Calculated properties

Sr2AgO2F (No. 166), p-type carriers / HSE06 with spin–orbit coupling / Seebeck coefficient at 300 K (doping 1e+18 per cm³): 768 μV/K / Seebeck coefficient at 300 K (doping 1e+19 per cm³): 570 μV/K / Seebeck coefficient at 300 K (doping 1e+20 per cm³): 372 μV/K / Seebeck coefficient at 300 K (doping 1e+21 per cm³): 173 μV/K